Computed values

Calculations on Ba2 Pb1 Rh3 [P6₃/mmc] with r2SCAN yield a magnetic moment of 0.00 μB/formula unit. With HSEsol, we obtain for Cs7Pt4AuBr8Cl16 [Cmm2] a total moment μ_tot of 0.00 μB per formula unit. With r2SCAN, we obtain for Cu1 Na1 Nb2 O6 [R3] a total spin moment of 0.00 μB/formula unit. Calculations on C2 Mg1 N4 Zn1 [R-3m] with r2SCAN+rVV10 yield a total magnetic moment of 0.00 μB per formula unit. With LAK, we obtain for HfV3O8 [Cmmm] (remark: another spin order may be lower) a net magnetic moment of 3.0 μB/formula unit. With r2SCAN, we obtain for Si2 Ta3 W1 [Fmm2] a magnetic moment of 0.00 μB per formula unit. With PBE, we obtain for B1 Lu3 O6 [P6₃/m] a magnetic moment of 0.00 μB per formula unit. Calculations on Co1 Na1 Ni2 O6 [P2/m] with r2SCAN+U+rVV10 yield a net moment per formula unit of 0.00 μB. With PBE, we obtain for Lu1 Na1 O2 [P6₃/mmc] a net moment per formula unit of 0.00 μB. With r2SCAN, we obtain for Cr1 O4 Ti1 [Cmmm] a total spin moment of 2.00 μB/formula unit. Calculations on ZnCoPu2O8 [Cmmm] with r2SCAN+U yield a total magnetic moment per formula unit of 0.00 μB. Calculations on Al1 La2 Mn1 O6 [P4/mmm] with PBE (remark: doubtful; other calculations of this phase find no net moment) yield a total magnetic moment per formula unit of 3.53 μB.